First-principles data

Al4P2AsSb (P3m1) by DFT-PBEsol → volume of the unit cell 184.3 Å³, number of formula units Z 1, volume per atom 23.03 Å³
niobium(IV) selenide (P6$_{3}$mc) by r²SCAN+D3(BJ) → cell volume V 261.1 Å³, number of formula units Z 4